Computed values

hexagonal Zr₂InN(0001)/cubic BN(110) / r2SCAN+rVV10 with HSE06 band edges (remark: this method failed a lab check: a barrier's change between two metals on one substrate) / Schottky barrier to the conduction band: 2.98 eV / Schottky barrier to the valence band: 2.81 eV
tetragonal Nb₅Se₄ (I4/m, No. 87), dilute Sn impurity / r2SCAN (remark: it replaces Se) / solution energy referenced to the solute chemical potential at saturation: 0.66 eV / ΔV: 4.5 Å³ per solute atom
rhombohedral Ni₂Pt₃ (R3̄m, No. 166) / r2SCAN / first-neighbor distance r(Ni–Pt): 2.59 Å
monoclinic Sn₃S₄Se₂ (C2/m, No. 12) / rVV10 / lowest zone-center optical phonon frequency (negative if imaginary): 43.67 cm⁻¹